Calculations on aluminium nitride (AlN) in Fm-3m with PET-OMat-S (machine-learned potential) yield a cell volume V of 67.33 Å³ and a number of atoms in the cell of 8. Calculations on IrRhGe4 in P4/mmm with BLYP yield a cell volume V of 114.1 Å³ and a number of formula units Z of 1. With r²SCAN+rVV10, we obtain for Hg7Cd24AuTe32 in P-43m a cell volume V (Z = 1) of 2205 Å³ and a volume per atom of 34.45 Å³. With GGA-PBEsol, we obtain for VO2F in Cc a cell volume V (16 atoms) of 201.3 Å³ and a volume per atom of 12.58 Å³. Calculations on GeSi3 in P-4m2 with PET-OMAD-S (machine-learned potential) yield a cell volume V of 82.39 Å³, a number of atoms in the cell of 4 and a volume per atom of 20.60 Å³. Calculations on SrNi2As2 in I4/mmm with SevenNet-0 (machine-learned potential) yield a cell volume V (10 atoms) of 180.0 Å³. With r²SCAN+rVV10, we obtain for In3AlP4 in I-42m a cell volume V of 385.1 Å³ and a number of atoms in the cell of 16. Calculations on BNO4 in P2_1/c with r²SCAN+rVV10 yield a cell volume V of 847.4 Å³ and a number of atoms in the cell of 72. With r²SCAN, we obtain for Sc4Ag3Zn in P4/mmm a cell volume V (Z = 1) of 156.5 Å³. With GGA-PBEsol, we obtain for CaZrSb in P4/nmm a cell volume V (6 atoms) of 155.3 Å³. Calculations on MnSc2NpO8 in Cmmm with r²SCAN yield a cell volume V (24 atoms) of 283.0 Å³. With HSE, we obtain for K2AlH5 in P4/mmm a cell volume V of 124.1 Å³, a number of atoms in the cell of 8 and a volume per atom of 15.52 Å³. With LDA, we obtain for HfTe2 in P-3m1 a cell volume V of 82.20 Å³ and a number of formula units Z of 1. Calculations on Nb4Ga2BC in P-3m1 with r²SCAN yield a cell volume V of 118.2 Å³ and a number of formula units Z of 1. Calculations on Mn2PtPd in Pmmm with GGA-PBEsol yield a cell volume V of 55.64 Å³, a number of formula units Z of 1 and a volume per atom of 13.91 Å³. With GGA-PBEsol, we obtain for V3HfCN3 in I4mm a cell volume V of 150.4 Å³ and a number of atoms in the cell of 16.